Computed values

crystal; symmetry; theory; result
C9H10Br2N2O3; P-1; r2SCAN+rVV10; "nearest neighbours (H–N) 1.01 Å; nearest neighbours (H–O) 1.01 Å; nearest neighbours (C–H) 1.08 Å; nearest neighbours (C–O) 1.22 Å; nearest neighbours (C–N) 1.34 Å; nearest neighbours (C–C) 1.38 Å"
AgBiSCl2; Cmcm, orthorhombic; r²SCAN; "nearest neighbours (Ag–S) 2.46 Å; nearest neighbours (Bi–S) 2.68 Å; nearest neighbours (Bi–Cl) 2.81 Å"
SrIr2Al2 intermetallic; P4/nmm, tetragonal; r²SCAN; "nearest neighbours (Ir–Al) 2.47 Å; nearest neighbours (Sr–Ir) 3.27 Å"
ilmenite-type MgGeO3; -; r²SCAN; "nearest neighbours (Ge–O) 1.86 Å; nearest neighbours (Mg–O) 2.02 Å"
Sr2Ni3Al9 intermetallic; C2/c, monoclinic; r²SCAN; "nearest neighbours (Ni–Al) 2.55 Å; nearest neighbours (Sr–Al) 3.03 Å"
Sr3LaMnCrO8; Amm2, orthorhombic; r2SCAN+U; "nearest neighbours (Mn–O) 1.88 Å; nearest neighbours (Cr–O) 1.95 Å; nearest neighbours (La–O) 2.38 Å; nearest neighbours (Sr–O) 2.45 Å"
Rb2BiCo3F12 (rubidium bismuth cobalt fluoride); C2/m, monoclinic; r2SCAN+U; "nearest neighbours (Co–F) 1.89 Å; nearest neighbours (Bi–F) 2.28 Å; nearest neighbours (Rb–F) 2.94 Å"
VW intermetallic; Pm-3m, cubic; r²SCAN; nearest neighbours (V–W) 2.66 Å
La2Cu intermetallic; I4/mmm, tetragonal; r²SCAN; nearest neighbours (La–Cu) 3.15 Å
Lu2HfIr3; P4/mmm; r²SCAN; "nearest neighbours (Hf–Ir) 2.78 Å; nearest neighbours (Lu–Ir) 2.88 Å"
Ti8V2Fe; C2/m; r²SCAN; "nearest neighbours (Ti–Fe) 2.39 Å; nearest neighbours (Ti–V) 2.63 Å"
Sr2Ir3; Cmce; r²SCAN; "nearest neighbours (Ir–Ir) 2.59 Å; nearest neighbours (Sr–Ir) 3.17 Å"